Simulation summary

Within r2SCAN meta-GGA, VCa<sub>5</sub>N<sub>5</sub> [#57] is found to have an E<sub>form</sub> of -1.28 eV/atom. Within r²SCAN+U, Ag2CoScF7 [Imma] is found to have an E<sub>form</sub> of -2.61 eV/atom. HgMgCd<sub>4</sub>Se<sub>5</sub>Te [#8] was studied in HSE06 hybrid DFT, where its E<sub>form</sub> equals -0.75 eV/atom. MnPd4In5 [P4/mmm] was studied in DFT (PBEsol), where its E<sub>form</sub> equals -0.37 eV/atom.